First-principles data

tetragonal CuOsC5N6O [I4mm] | SOGGA11 (remark: another spin order may be lower) | magnetic moment 1.00 μB per formula unit
cubic terbium iron garnet (Tb3Fe5O12) [Ia-3d] | r²SCAN+D3 (remark: 4f moments left out) | magnetic moment per formula unit 5.0 μB
IrCo4Ag3 [P3m1] | BLYP (remark: another spin order may be lower) | total magnetic moment 7.01 μB per formula unit
cubic In2Th6O [Fm-3m] | r2SCAN meta-GGA | total magnetic moment per formula unit 0.57 μB
monoclinic Ag3PdSr2 [Cm] | r2SCAN meta-GGA | net moment 0.00 μB/formula unit
rhombohedral CuGeAsSe [R3m] | HSE06 hybrid DFT | net moment 0.00 μB/formula unit
CdMn2TiO6 [R3] | OFR2 | total magnetic moment 8.0 μB per formula unit
tetragonal Mn2NbTi [P4/mmm] | r2SCAN meta-GGA | magnetic moment 0.61 μB/formula unit
hexagonal Ni9Mn3Cr2P7 [P-6] | r2SCAN meta-GGA (remark: the magnetic order is undecided) | total magnetization per formula unit 10.55 μB
CaHf2N3 [Immm] | r2SCAN meta-GGA | magnetic moment 0.00 μB per formula unit
L21 GaCo2Ta | BEEF-vdW | magnetic moment 2.00 μB per formula unit
tetragonal Re2CaGe2 [I4/mmm] | r2SCAN meta-GGA | magnetic moment 0.00 μB per formula unit